r²SCAN+U gives titanium tantalum oxide (TiTaO4) (#109) a theoretical band gap of 1.26 eV.
HSE predicts that cesium ruthenium selenide (CsRuSe2) (#15) has a theoretical band gap of 0.97 eV.
HSE predicts that NaAgGeF6 (#163) has a theoretical band gap of 4.59 eV.
HSE predicts that Na3ScBr6 (P-31c) has a theoretical band gap of 4.80 eV.
LDA predicts that GeSiC2 (P-6m2) (+1% uniaxial strain along [1-100]) has a theoretical band gap of 1.48 eV.
LDA predicts that MgSe (R3m) (+3% uniaxial strain along [1-100]) has a theoretical band gap of 2.30 eV. As measured, unstrained MgSe (zincblende, F-43m) has a band gap of 4.0 eV.
r²SCAN predicts that Mn2AlGe (P4/mmm) has a theoretical band gap of 0.00 eV.
r²SCAN+rVV10 predicts that the Zr-In-Bi compound ZrInBi (#129) has a theoretical band gap of 0.00 eV.
HSE gives magnesium aluminum indium selenide (Mg2AlIn3Se8) (#166) a theoretical band gap of 1.87 eV.
evGW@r²SCAN gives NaScO2 (R-3m) a theoretical band gap of 4.22 eV.
HSE gives AgMoTeO6 (#163) a theoretical band gap of 1.67 eV.
HSE predicts that platinum tin germanide (Pt5SnGe) (#123) has a theoretical band gap of 0.00 eV.
HSE06+D3 gives NbSeO4 (#1) a theoretical band gap of 1.21 eV.
HSE gives Ag2SiSe3 (#14) (under uniaxial strain of -3.6% in the [010] direction) a theoretical band gap of 1.75 eV.
HSE predicts that RuPSe (#14) (+2.25% biaxial strain in (001), no Poisson relaxation) has a theoretical band gap of 1.06 eV.
r²SCAN+rVV10 predicts that nickel platinum telluride (Ni2PtTe6) (#12) has a theoretical band gap of 0.00 eV.
HSE predicts that CdGa4As4S (#160) has a theoretical band gap of 1.24 eV.
DD-RSH-CAM predicts that Hf3SnO8 (I-42m) (+2.4% biaxial strain in the (001) plane) has a theoretical band gap of 6.28 eV.
HSE predicts that Zr5CN4 (#166) has a theoretical band gap of 0.00 eV.
r²SCAN+U predicts that rubidium sodium plutonium chloride (RbNaPuCl6) (#163) has a theoretical band gap of 1.70 eV.
HSE12 gives the (11-20) surface of CuHfNS (R-3m) (9.0 Å film) a theoretical band gap of 2.28 eV.
HSE gives lanthanum yttrium vanadium oxide (LaYV2O8) (#119) a theoretical band gap of 4.54 eV.
r²SCAN+rVV10 predicts that C6H2Br2ClF (P21/c) has a theoretical band gap of 3.83 eV.
HSE gives calcium manganese gallium sulfide (Ca2MnGaS5) (#36) a theoretical band gap of 0.69 eV.